formula  space group  case  theory  result  measured
CrFeSi2  P21  -  r²SCAN, quasi-harmonic to first order, at constant pressure, with the electrons' part, if any  constant-pressure heat capacity Cp at 300 K computed with the r2SCAN functional 87.6 J/(mol K)  -
YMgPd2Ga2  P-3m1, #164  -  r²SCAN  energy above the ground-state hull 39 meV atom⁻¹; cohesion energy 4.06 eV atom⁻¹; density of states at the Fermi energy 0.45 per eV per atom; bare electronic specific heat coefficient γ 6.42 mJ/(mol K²); mass density 7.04 g cm⁻³  -
Ce2Fe2O3S2  I4/mmm, #139  -  r²SCAN  energy above the ground-state hull 67 meV atom⁻¹; cohesion energy 5.83 eV atom⁻¹; density of states at the Fermi energy 0.67 per eV per atom; bare electronic specific heat coefficient γ 14.22 mJ/(mol K²); mass density 6.05 g cm⁻³  -
Tl3Cr2HfSe6  C2/m, #12  -  r²SCAN  energy above the ground-state hull 17 meV atom⁻¹; cohesion energy 3.76 eV atom⁻¹; density of states at the Fermi energy 0.20 per eV per atom; bare electronic specific heat coefficient γ 5.8 mJ/(mol K²); mass density 7.65 g cm⁻³; formation energy per atom including spin-orbit coupling -0.839 eV atom⁻¹  -
Rb3Ag2MgBr9  P-3m1, #164  -  r²SCAN+rVV10  energy above the ground-state hull 38 meV atom⁻¹; cohesion energy 2.87 eV atom⁻¹; density of states at the Fermi energy 0.20 per eV per atom; bare electronic specific heat coefficient γ 7.2 mJ/(mol K²); mass density 4.45 g cm⁻³  -
Ti3Cu4  I4/mmm  -0.8% uniaxial strain along [001]  PBEsol+DMFT  electronic specific heat coefficient Cel/T 15.841 mJ/(mol K²)  -
Sc2GeS4  Pnma, #62  -  r²SCAN  constant-volume heat capacity at 50 K 38.5 J/(mol K); constant-volume heat capacity at 100 K 91.7 J/(mol K); constant-volume heat capacity at 200 K 142.8 J/(mol K); constant-volume heat capacity at 298 K 158.9 J/(mol K); constant-volume heat capacity at 600 K 170.8 J/(mol K); constant-volume heat capacity at 1000 K 172.9 J/(mol K)  -
PbNd3Hf3SbO14  P3_121, #152  element: Pb  r²SCAN, harmonic  upper-to-lower edge frequency ratio of the lowest phonon band gap (r2SCAN, 1 if no gap) 1.02; ZPVE (r²SCAN) 59.1 meV atom⁻¹; phonon entropy at 298 K calculated with r2SCAN 515 J/(mol K); average vibrational frequency of Pb (r2SCAN) 75 cm^-1; mean force constant of Pb (r2SCAN) 102 N/m; RMS displacement of Pb along one axis at 0 K (r2SCAN) 0.0378 Å  -
ScTiN2  P4/mmm, #123  -  r²SCAN  energy above the ground-state hull 37 meV atom⁻¹; cohesion energy 6.60 eV atom⁻¹; density of states at the Fermi energy 0.28 per eV per atom; bare electronic specific heat coefficient γ 2.64 mJ/(mol K²); mass density 4.85 g cm⁻³  -
SrIn2Ga  Amm2, #38  -  r²SCAN  energy above the ground-state hull 102 meV atom⁻¹; cohesion energy 2.77 eV atom⁻¹; density of states at the Fermi energy 0.33 per eV per atom; bare electronic specific heat coefficient γ 3.08 mJ/(mol K²); mass density 6.03 g cm⁻³  -
K3CrO4  Fmm2  -  r²SCAN+U  constant-volume heat capacity at 50 K 47.2 J/(mol K); constant-volume heat capacity at 100 K 98.4 J/(mol K); constant-volume heat capacity at 200 K 143.2 J/(mol K); constant-volume heat capacity at 298 K 164.0 J/(mol K); constant-volume heat capacity at 600 K 187.2 J/(mol K); constant-volume heat capacity at 1000 K 195.2 J/(mol K)  -
CrSi  P213  -  PET-OMAD-S (machine-learned potential)  lowest q = 0 optical phonon frequency ν_opt (minus sign if imaginary) 177.2 cm^-1; average linear thermal expansion coefficient at 300 K 8.703 10⁻⁶/K; Grüneisen parameter at 300 K 1.800; isobaric heat capacity at 300 K 42.94 J/(mol K); S(298.15 K) 42.82 J/(mol K)  linear thermal expansion coefficient 11.3 10⁻⁶/K (293 to 1043 K), heat capacity 45.1 J/(mol K) (298 K), standard entropy 43.9 J/(mol K) (298 K)